Calculated properties

Task: estimate the MACE-MPA-0 (machine-learned potential) result for Sr5Mg in #189.
Answer: unit-cell volume (Z = 1) 290.2 Å³

Task: estimate the r²SCAN result for BaPd2In2 in #139.
Answer: unit-cell volume 254.0 Å³ and number of formula units Z 2

Q: What does r²SCAN give for TiSiO4 in #31?
A: The unit-cell volume (Z = 2) is 109.3 Å³.

Task: estimate the optB88-vdW result for Ag2S in #224.
Answer: unit-cell volume 159.0 Å³ and number of formula units Z 2